Calculated properties

Formula & Symmetry & Method & Remark & Result \\
\hline
ordered HgSe$_{0.5}$Te$_{0.5}$ & P$\bar{4}$m2 & PBEsol+D3(BJ) & - & volume of the unit cell (4 atoms) 119.3 Å³ \\
BaCuScSe$_{3}$ & Cmcm & DFT-r2SCAN & - & unit cell volume 579.6 Å³; number of atoms in the cell 24 \\
PdPtSi$_{2}$ & P2$_{1}$/m & DFT-r2SCAN & - & volume of the unit cell 119.7 Å³; number of atoms in the cell 8 \\
CdSe & Pm-3n & DFT-r2SCAN & - & unit cell volume (12 atoms) 430.0 Å³ \\
GeSi & I$\bar{4}$m2 & PET-MAD-S 1.6 (machine-learned potential) & - & unit cell volume 67.65 Å³; number of formula units Z 2; volume per atom 16.91 Å³ \\
In$_{3}$Ti & I4/mmm & DFT (LDA) & - & volume of the unit cell 158.3 Å³; number of formula units Z 2 \\
AgPd$_{5}$Zn$_{4}$ & P4/mmm & DFT-PBEsol & - & unit-cell volume (10 atoms) 140.6 Å³; volume per atom 14.06 Å³ \\
diindium pentatelluride & Cmc2$_{1}$ & r²SCAN+D3(BJ) & - & unit cell volume 984.0 Å³; number of atoms in the cell 28 \\
HfO$_{6}$Sr$_{2}$Ta & I4/m & AM05 & - & unit cell volume 265.4 Å³; number of atoms in the cell 20 \\
BiNpO$_{6}$Pb & P4$_{2}$nm & DFT-r2SCAN & - & unit-cell volume 311.8 Å³; number of formula units Z 2; volume per atom 17.32 Å³ \\
Ag$_{2}$AuZr & I4/mmm & DFT-PBEsol & - & conventional cell volume 141.7 Å³; number of atoms in the cell 8 \\
silver nickel oxide & Pnma & DFT-r2SCAN & - & volume of the conventional unit cell (16 atoms) 189.6 Å³ \\
rock-salt silver monochloride & Fm$\bar{3}$m & DFT-PBE & - & unit-cell volume 176.2 Å³; number of atoms in the cell 8; volume per atom 22.02 Å³ \\
cesium hexabromotungstate(IV) & Fm$\bar{3}$m & AM05 & - & conventional cell volume 1244 Å³; number of atoms in the cell 36; volume per atom 34.57 Å³ \\
Ca3Sc3Sn2TaO14 & P321 & DFT-HSE06 & - & unit cell volume 323.5 Å³; number of formula units Z 1 \\
Mg$_{2}$Pb$_{2}$S$_{3}$Se & R$\bar{3}$m & DFT (LDA) & doubtful: the cell isn't fully relaxed & unit cell volume (hexagonal axes) 517.2 Å³; number of formula units Z 3 \\
rock-salt yttrium monosulphide & Fm$\bar{3}$m & DFT-r2SCAN & - & unit cell volume (8 atoms) 168.7 Å³; volume per atom 21.09 Å³ \\
CsNa2AgO2 & I4/mmm & DFT (LDA) & - & unit cell volume (Z = 2) 210.7 Å³ \\
Mo6PtIr & Pm-3 & BEEF-vdW & - & unit cell volume 125.9 Å³; number of atoms in the cell 8 \\
Al$_{2}$AsIn$_{3}$N$_{2}$P$_{2}$ & Pm & DFT-PBEsol & - & volume of the conventional unit cell (20 atoms) 386.7 Å³ \\
MgTi$_{5}$Zn$_{6}$ & Immm & DFT-r2SCAN & - & unit cell volume (24 atoms) 374.2 Å³; volume per atom 15.59 Å³ \\
NbTa2ReSe8 & P3m1 & optB88-vdW & - & unit cell volume 271.5 Å³; number of formula units Z 1; volume per atom 22.63 Å³ \\
Mg2SSe & P4/mmm & DFT-r2SCAN & - & cell volume 75.87 Å³; number of atoms in the cell 4 \\
cotunnite-type calcium dihydride & Pnma & SevenNet-0 (machine-learned potential) & - & unit cell volume (Z = 4) 143.1 Å³ \\
actinium oxychloride & P4/nmm & DFT-r2SCAN & - & unit-cell volume 129.2 Å³; number of formula units Z 2 \\
SrAlSi5O2N7 & P1 & r²SCAN+rVV10 & - & cell volume V (Z = 1) 193.9 Å³ \\
Fe$_{3}$O$_{6}$S & R3 & DFT-r2SCAN & - & unit-cell volume (hexagonal axes) 358.3 Å³; number of formula units Z 3; volume per atom 11.94 Å³ \\
O$_{2}$PbSTi & Pmm2 & DFT-PBEsol & - & unit-cell volume 79.59 Å³; number of atoms in the cell 5 \\
Au$_{4}$CuPd$_{3}$ & C2/m & PET-MAD-S 1.6 (machine-learned potential) & - & conventional cell volume 255.2 Å³; number of atoms in the cell 16 \\
IrSn & Cmcm & HISS & - & unit-cell volume 151.8 Å³; number of formula units Z 4 \\
As$_{3}$La$_{8}$NS$_{3}$ & R$\bar{3}$m & DFT-r2SCAN & - & unit cell volume (hexagonal axes, 45 atoms) 1273 Å³ \\
BaPt$_{4}$Y & F$\bar{4}$3m & DFT-PBEsol & - & unit-cell volume (24 atoms) 463.3 Å³ \\